Calculated properties

TaTe2 in R3m, #160, sheet, 1 layer; r²SCAN+D3(BJ); cleavage energy Ecl 0.5 J/m2
ScOCl in Pmmn, sheet, 2 layers; HSE06+D3; cleavage energy Ecl 0.2 J/m2
RhSbSe4 in C2/m, #12, sheet, 3 layers; PET-MAD-S 1.6+D3(BJ) (machine-learned potential); cleavage energy Ecl 0.4 J/m2
In2SSe2 in C2/m, #12, sheet, 2 layers; rVV10; cleavage energy Ecl 0.3 J/m2
TaO2I in Cmcm, sheet, 2 layers; SevenNet-0+D3(BJ) (machine-learned potential); cleavage energy Ecl 0.3 J/m2
Ga2SeS in R3m, #160, sheet, 1 layer; DFT (LDA); cleavage energy Ecl 0.1 J/m2
Hf3Zr2SSe9 in Cm, #8, sheet, 1 layer; HSE06+D3; cleavage energy Ecl 0.2 J/m2
ThSe2Cl2 in C2/m, #12, sheet, 3 layers; r²SCAN+D3(BJ); cleavage energy Ecl 0.2 J/m2